Computed values

According to DFT-PBEsol, F2Lu2OSe [R-3m, no. 166] has a volume per atom of 14.5 A^3/atom.

According to DFT-r2SCAN, AlIn5Y6 [Cmmm, no. 65] has a volume per atom of 26.0 A^3/atom.